Mn₂Fe₃Co₂Pt (No. 12) was studied in PET-OMat-S (machine-learned potential), where its unit cell volume equals 200.9 Å³ and its number of atoms in the cell equals 16. Sb₂O₃ (diantimony trioxide) (No. 56) was studied in GGA-PBEsol, where its unit cell volume equals 323.6 Å³ and its number of formula units Z equals 4. NdSmO₂Se (No. 156) was studied in r2SCAN meta-GGA, where its unit cell volume equals 95.45 Å³ and its number of formula units Z equals 1. HfNiZn₂ (No. 216) was studied in HSE06 hybrid DFT, where its unit cell volume (16 atoms) equals 235.6 Å³ and its volume per atom equals 14.73 Å³. Within rigid-ion Morse (force field), SnSiO₄ (No. 46) is found to have a unit cell volume (24 atoms) of 603.5 Å³. Within MACE-MPA-0 (machine-learned potential), SrZrO₃ (strontium zirconium oxide) (No. 127) is found to have a unit cell volume (Z = 2) of 144.4 Å³ and a volume per atom of 14.44 Å³. Within GGA-PBEsol, Fe₂MnNi (No. 166) (remark: doubtful) is found to have a unit cell volume (hexagonal axes, 12 atoms) of 123.7 Å³. SnSi₃CGe₃ (No. 8) was studied in GFN1-xTB (tight binding), where its unit cell volume (Z = 2) equals 322.0 Å³. Cu₂B₂Te₃Se (No. 5) was studied in r2SCAN meta-GGA, where its unit cell volume equals 326.6 Å³ and its number of atoms in the cell equals 16. Within r2SCAN+U, ErNi₂ScO₅ (No. 2) is found to have a unit cell volume of 760.3 Å³, a number of atoms in the cell of 72 and a volume per atom of 10.56 Å³. Within r2SCAN meta-GGA, C15 CaNi2 (Fd-3m) is found to have a unit cell volume (Z = 8) of 360.3 Å³ and a volume per atom of 15.01 Å³. Within PW91, cubic SrMoO3 (Pm-3m) is found to have a unit cell volume of 64.12 Å³ and a number of atoms in the cell of 5. Zr₂Ge₂SbTe (No. 129) was studied in r2SCAN meta-GGA, where its unit cell volume equals 257.8 Å³ and its number of atoms in the cell equals 12. Within r2SCAN+rVV10, Cs₂Ba₃Ag₃Au₁₅ (No. 160) is found to have a unit cell volume (hexagonal axes) of 1697 Å³, a number of atoms in the cell of 69 and a volume per atom of 24.59 Å³. Within r2SCAN+rVV10, FeGaReO6 (P-421m) is found to have a unit cell volume (Z = 2) of 185.0 Å³. Within vdW-DF, rock-salt ZnO (Fm-3m) is found to have a unit cell volume (Z = 4) of 84.09 Å³. Cd2ZnGaSbTe3 (Pmn21) was studied in r2SCAN+rVV10, where its unit cell volume (16 atoms) equals 500.8 Å³. Within rSCAN, Nb₂W₂VC₅ (No. 156) is found to have a unit cell volume of 106.2 Å³ and a number of atoms in the cell of 10. Ni4As3Se5 (R3) was studied in r2SCAN+rVV10, where its unit cell volume (hexagonal axes) equals 601.9 Å³ and its number of atoms in the cell equals 36. Within GGA-PBEsol, CsKAgBiI4Br2 (I-4m2) is found to have a unit cell volume (20 atoms) of 792.4 Å³. Within MACE-MPA-0 (machine-learned potential), B₂PSb (No. 160) is found to have a unit cell volume (hexagonal axes, 12 atoms) of 181.5 Å³ and a volume per atom of 15.13 Å³. Ti₄Re₄H (No. 123) was studied in r2SCAN meta-GGA, where its unit cell volume (9 atoms) equals 122.5 Å³. Within r2SCAN+rVV10, Cs₂CdSiSe₄ (No. 15) is found to have a unit cell volume of 2124 Å³ and a number of formula units Z of 8. Ge₄Sn (No. 44) was studied in GGA-PBEsol, where its unit cell volume (20 atoms) equals 501.2 Å³ and its volume per atom equals 25.06 Å³. Within GGA-PBEsol, Mg₄SSe₂Te (No. 21) is found to have a unit cell volume of 1285 Å³ and a number of atoms in the cell of 48. Within GGA-PBEsol, CaAuAl (No. 189) is found to have a unit cell volume of 187.4 Å³, a number of atoms in the cell of 9 and a volume per atom of 20.82 Å³. Within PET-MAD-S 1.6 (machine-learned potential), MgCdSe₂ (No. 115) is found to have a unit cell volume (4 atoms) of 109.9 Å³. Within r2SCAN meta-GGA, BaSr₃Ca₄Sb₄ (No. 38) is found to have a unit cell volume of 851.0 Å³ and a number of atoms in the cell of 24. SrMg₂Se₃ (No. 164) was studied in r2SCAN+rVV10, where its unit cell volume (Z = 1) equals 140.5 Å³ and its volume per atom equals 23.42 Å³. Within r2SCAN+D4, SiTe (silicon monotelluride) (No. 36) is found to have a unit cell volume (8 atoms) of 231.4 Å³ and a volume per atom of 28.92 Å³. Be₃Cd₃SeTe₅ (No. 156) was studied in r2SCAN meta-GGA, where its unit cell volume equals 332.2 Å³, its number of formula units Z equals 1 and its volume per atom equals 27.69 Å³. Cd₂Zn₃S₃Te₂ (No. 8) was studied in Stillinger-Weber (force field), where its unit cell volume (20 atoms) equals 499.4 Å³.